Computed values

## NiRu2Al3 in #65
r²SCAN results
avg. Bader charge (Ni): -1.13 e
avg. Bader charge (Ru): -2.49 e
avg. Bader charge (Al): 2.03 e

## Mg2IrAu in #123
r²SCAN results
avg. Bader charge (Mg): 1.62 e
avg. Bader charge (Ir): -1.83 e
avg. Bader charge (Au): -1.41 e

## LaGa4 in Imma
r²SCAN results
avg. Bader charge (La): 1.33 e
avg. Bader charge (Ga): -0.33 e

## GdY2Mg3ZnTl2 in Amm2
r²SCAN results
avg. Bader charge (Gd): 1.36 e
avg. Bader charge (Y): 1.54 e
avg. Bader charge (Mg): 1.30 e
avg. Bader charge (Zn): -3.07 e
avg. Bader charge (Tl): -2.64 e

## MnPd6Al in #123
r²SCAN results
avg. Bader charge (Mn): 0.96 e
avg. Bader charge (Pd): -0.46 e
avg. Bader charge (Al): 1.77 e

## Ba2PdZn3 in #69
r²SCAN results
avg. Bader charge (Ba): 1.19 e
avg. Bader charge (Pd): -1.08 e
avg. Bader charge (Zn): -0.43 e

## BiAlCrO6 in #102
r²SCAN results
avg. Bader charge (Bi): 2.64 e
avg. Bader charge (Al): 2.60 e
avg. Bader charge (Cr): 2.12 e
avg. Bader charge (O): -1.23 e

## Sc2Pt5Si3 in #36
r²SCAN results
avg. Bader charge (Sc): 1.69 e
avg. Bader charge (Pt): -1.32 e
avg. Bader charge (Si): 1.08 e

## Sm2Cr2Fe15 in #166
r²SCAN results
avg. Bader charge (Sm): 1.47 e
avg. Bader charge (Cr): 0.35 e
avg. Bader charge (Fe): -0.24 e

## Ra2MgSb2 in Ibam
r2SCAN+rVV10 results
avg. Bader charge (Ra): 1.33 e
avg. Bader charge (Mg): 1.51 e
avg. Bader charge (Sb): -2.08 e

## SnIrO4 in #65
r²SCAN results
avg. Bader charge (Sn): 2.60 e
avg. Bader charge (Ir): 1.84 e
avg. Bader charge (O): -1.11 e

## C8H12BClN4Se2Zn in P-1
r2SCAN+rVV10 results
avg. Bader charge (Cl): -0.69 e

## Ba2RhBi6 in #164
r2SCAN+rVV10 results
avg. Bader charge (Ba): 1.23 e
avg. Bader charge (Rh): -0.60 e
avg. Bader charge (Bi): -0.31 e

## LaAuGaAl2 in #44
r²SCAN results
avg. Bader charge (La): 1.48 e
avg. Bader charge (Au): -2.37 e
avg. Bader charge (Ga): -0.47 e
avg. Bader charge (Al): 0.68 e

## Sc2Ni2Sn in #65
r²SCAN results
avg. Bader charge (Sc): 1.53 e
avg. Bader charge (Ni): -1.07 e
avg. Bader charge (Sn): -0.92 e

## LiZrO(PO4) in #15
r²SCAN results
avg. Bader charge (Li): 0.91 e
avg. Bader charge (Zr): 2.77 e
avg. Bader charge (P): 3.90 e
avg. Bader charge (O): -1.52 e